According to DFT (r2SCAN), RhNiTiGe [#119] has an unscreened Drude ħω_p of 1.81 eV, a minimum unscreened plasma energy over polarizations of 1.39 eV, an energy of the lowest plasmon mode of 17.66 eV, an absorptance averaged over the solar spectrum in the opaque limit of 45 %, a T_lum (film thickness 10 nm) of 17 % and a hyperbolic bandwidth of 0.00 eV.
According to DFT (r2SCAN), Ca2Rh3In [R-3m] has an unscreened Drude ħω_p of 3.90 eV, a minimum unscreened plasma energy over polarizations of 3.62 eV, an energy of the lowest plasmon mode of 8.47 eV, a quasi-static Q_LSPR (−ε1/ε2) at 633 nm of 0.45, an absorptance averaged over the solar spectrum in the opaque limit of 35 % and a T_lum (film thickness 10 nm) of 27 %.
According to DFT (r2SCAN), Sr3IrIn [Pmmn] has an unscreened Drude ħω_p of 2.48 eV, a minimum unscreened plasma energy over polarizations of 1.75 eV, an energy of the lowest plasmon mode of 9.57 eV, a quasi-static Q_LSPR (−ε1/ε2) at 633 nm of 0.05, an absorptance averaged over the solar spectrum in the opaque limit of 48 % and a T_lum (film thickness 10 nm) of 38 %.
At the DFT (r2SCAN) level, Ir₂Mg₃Sr₄ [#12] shows an unscreened Drude ħω_p of 2.59 eV, a minimum unscreened plasma energy over polarizations of 2.23 eV, an energy of the lowest plasmon mode of 8.09 eV, a quasi-static Q_LSPR (−ε1/ε2) at 633 nm of 0.45, an absorptance averaged over the solar spectrum in the opaque limit of 44 % and a T_lum (film thickness 10 nm) of 43 %.
According to DFT (r2SCAN), Rh₈Eu₃B₆ [#69] has an unscreened Drude ħω_p of 2.62 eV, a minimum unscreened plasma energy over polarizations of 2.31 eV, an energy of the lowest plasmon mode of 13.57 eV, an absorptance averaged over the solar spectrum in the opaque limit of 47 %, a T_lum (film thickness 10 nm) of 28 % and a hyperbolic bandwidth of 0.00 eV.
According to DFT (r2SCAN), Ga₂AgCa₃ [#123] has an unscreened Drude ħω_p of 5.69 eV, a minimum unscreened plasma energy over polarizations of 5.08 eV, an energy of the lowest plasmon mode of 11.12 eV, a quasi-static Q_LSPR (−ε1/ε2) at 633 nm of 1.2, an absorptance averaged over the solar spectrum in the opaque limit of 29 % and a T_lum (film thickness 10 nm) of 45 %.
According to DFT (r2SCAN), Al₄Pd₃NiY₂ [#115] has an unscreened Drude ħω_p of 5.07 eV, a minimum unscreened plasma energy over polarizations of 4.04 eV, an energy of the lowest plasmon mode of 14.13 eV, a quasi-static Q_LSPR (−ε1/ε2) at 633 nm of 0.86, an absorptance averaged over the solar spectrum in the opaque limit of 32 % and a T_lum (film thickness 10 nm) of 41 %.
According to DFT (r2SCAN), BaMg2AuIn [I4mm] has an unscreened Drude ħω_p of 4.84 eV, a minimum unscreened plasma energy over polarizations of 4.61 eV, an energy of the lowest plasmon mode of 9.63 eV, a quasi-static Q_LSPR (−ε1/ε2) at 633 nm of 0.51, an absorptance averaged over the solar spectrum in the opaque limit of 33 % and a T_lum (film thickness 10 nm) of 32 %.
At the DFT (r2SCAN) level, Y2HfAs3 [P-3m1] shows an unscreened Drude ħω_p of 3.86 eV, a minimum unscreened plasma energy over polarizations of 2.89 eV, an energy of the lowest plasmon mode of 17.31 eV, an absorptance averaged over the solar spectrum in the opaque limit of 59 %, a T_lum (film thickness 10 nm) of 43 % and a hyperbolic bandwidth of 0.10 eV.
At the DFT (r2SCAN) level, AuSc₃ [#71] shows an unscreened Drude ħω_p of 3.49 eV, a minimum unscreened plasma energy over polarizations of 2.46 eV, an energy of the lowest plasmon mode of 12.53 eV, a quasi-static Q_LSPR (−ε1/ε2) at 633 nm of 0.18, an absorptance averaged over the solar spectrum in the opaque limit of 43 % and a T_lum (film thickness 10 nm) of 33 %.
According to DFT (r2SCAN), BaPt2Au4 [I4/mmm] has an unscreened Drude ħω_p of 3.76 eV, a minimum unscreened plasma energy over polarizations of 2.64 eV, an energy of the lowest plasmon mode of 23.13 eV, an absorptance averaged over the solar spectrum in the opaque limit of 44 %, a T_lum (film thickness 10 nm) of 28 % and a hyperbolic bandwidth of 0.00 eV.
According to DFT (r2SCAN), MoPt2Ge2Si [Pmc21] has an unscreened Drude ħω_p of 3.46 eV, a minimum unscreened plasma energy over polarizations of 2.37 eV, an energy of the lowest plasmon mode of 20.29 eV, an absorptance averaged over the solar spectrum in the opaque limit of 52 %, a T_lum (film thickness 10 nm) of 23 % and a hyperbolic bandwidth of 0.00 eV.
At the DFT (r2SCAN) level, TaZrC [#156] shows an unscreened Drude ħω_p of 3.67 eV, a minimum unscreened plasma energy over polarizations of 3.54 eV, an energy of the lowest plasmon mode of 18.45 eV, an absorptance averaged over the solar spectrum in the opaque limit of 49 %, a T_lum (film thickness 10 nm) of 26 % and a hyperbolic bandwidth of 0.00 eV.
According to DFT (r2SCAN), CoNi2B [Cmcm] has an unscreened Drude ħω_p of 4.95 eV, a minimum unscreened plasma energy over polarizations of 4.77 eV, an energy of the lowest plasmon mode of 16.50 eV, a quasi-static Q_LSPR (−ε1/ε2) at 633 nm of 0.46, an absorptance averaged over the solar spectrum in the opaque limit of 37 % and a T_lum (film thickness 10 nm) of 28 %.
At the DFT (r2SCAN) level, IrLaGeP [#129] shows an unscreened Drude ħω_p of 3.04 eV, a minimum unscreened plasma energy over polarizations of 2.92 eV, an energy of the lowest plasmon mode of 0.70 eV, a width of the transparency window above the plasmon of 0.00 eV, an absorptance averaged over the solar spectrum in the opaque limit of 60 % and a T_lum (film thickness 10 nm) of 29 %.
According to DFT (r2SCAN), Cr2Ni5Ru [Immm] has an unscreened Drude ħω_p of 4.22 eV, a minimum unscreened plasma energy over polarizations of 4.13 eV, a quasi-static Q_LSPR (−ε1/ε2) at 633 nm of 0.22, an absorptance averaged over the solar spectrum in the opaque limit of 32 %, a T_lum (film thickness 10 nm) of 14 % and a hyperbolic bandwidth of 0.00 eV.
According to DFT (r2SCAN), Ga₁₀NiY₂ [#139] has an unscreened Drude ħω_p of 3.91 eV, a minimum unscreened plasma energy over polarizations of 1.83 eV, an energy of the lowest plasmon mode of 14.38 eV, an absorptance averaged over the solar spectrum in the opaque limit of 36 %, a T_lum (film thickness 10 nm) of 12 % and a hyperbolic bandwidth of 0.00 eV.
According to DFT (r2SCAN), La3Ga2Ge3 [Cmcm] has an unscreened Drude ħω_p of 2.83 eV, a minimum unscreened plasma energy over polarizations of 2.60 eV, an energy of the lowest plasmon mode of 13.67 eV, an absorptance averaged over the solar spectrum in the opaque limit of 48 %, a T_lum (film thickness 10 nm) of 23 % and a hyperbolic bandwidth of 0.00 eV.
According to DFT (r2SCAN), PdLa₂Si₃ [#69] has an unscreened Drude ħω_p of 2.57 eV, a minimum unscreened plasma energy over polarizations of 2.48 eV, an energy of the lowest plasmon mode of 14.05 eV, an absorptance averaged over the solar spectrum in the opaque limit of 52 %, a T_lum (film thickness 10 nm) of 28 % and a hyperbolic bandwidth of 0.00 eV.
At the DFT (r2SCAN) level, ZrGaAl [Pnma] shows an unscreened Drude ħω_p of 2.44 eV, a minimum unscreened plasma energy over polarizations of 2.36 eV, an energy of the lowest plasmon mode of 15.89 eV, an absorptance averaged over the solar spectrum in the opaque limit of 45 %, a T_lum (film thickness 10 nm) of 20 % and a hyperbolic bandwidth of 0.00 eV.
According to DFT (r2SCAN), Ir₂TiSc [#123] has an unscreened Drude ħω_p of 4.85 eV, a minimum unscreened plasma energy over polarizations of 3.57 eV, an energy of the lowest plasmon mode of 13.14 eV, an absorptance averaged over the solar spectrum in the opaque limit of 44 %, a T_lum (film thickness 10 nm) of 18 % and a hyperbolic bandwidth of 0.00 eV.
At the DFT (r2SCAN) level, InNi₄La₂As₃ [#115] shows an unscreened Drude ħω_p of 3.75 eV, a minimum unscreened plasma energy over polarizations of 3.09 eV, an energy of the lowest plasmon mode of 14.82 eV, an absorptance averaged over the solar spectrum in the opaque limit of 49 %, a T_lum (film thickness 10 nm) of 32 % and a hyperbolic bandwidth of 0.00 eV.
At the DFT (r2SCAN) level, In₃Mg₆Ba₂ [#189] shows an unscreened Drude ħω_p of 3.23 eV, a minimum unscreened plasma energy over polarizations of 2.42 eV, an energy of the lowest plasmon mode of 9.94 eV, a quasi-static Q_LSPR (−ε1/ε2) at 633 nm of 0.21, an absorptance averaged over the solar spectrum in the opaque limit of 38 % and a T_lum (film thickness 10 nm) of 29 %.
At the DFT (r2SCAN) level, tricopper silicide [#139] shows an unscreened Drude ħω_p of 7.41 eV, a minimum unscreened plasma energy over polarizations of 6.92 eV, a quasi-static Q_LSPR (−ε1/ε2) at 633 nm of 1.5, an absorptance averaged over the solar spectrum in the opaque limit of 26 %, a T_lum (film thickness 10 nm) of 38 % and an interband ε2 averaged over 800–2500 nm of 33.